Calculated properties

1. InGaBSb3 (Cc): HISS volume of the unit cell (Z = 4) 619.8 Å³, volume per atom 25.83 Å³
2. Mn (Im-3m): DFT-PBEsol (remark: doubtful) unit-cell volume 20.76 Å³, number of atoms in the cell 2, volume per atom 10.38 Å³
3. DyZnSi (P-6m2): DFT-r2SCAN unit cell volume 59.30 Å³, number of atoms in the cell 3
4. SnSiO4 (P-421m): DFT-PBE volume of the conventional unit cell 122.4 Å³, number of formula units Z 2